Calculated properties

compound	space group	method	ΔE_H* (MLFF energy and relaxation, not DFT-relaxed) [eV]
(001) zirconium silicon selenide surface	P4/nmm	learned potential, on a structure that it relaxed and DFT didn't	0.83